First-principles data

At the PBEsol level, OsSbSe (P21/c) (temperature: 300) shows a c-axis lattice thermal conductivity at 300 K (BTE, PBEsol) of 22.48 W/mK.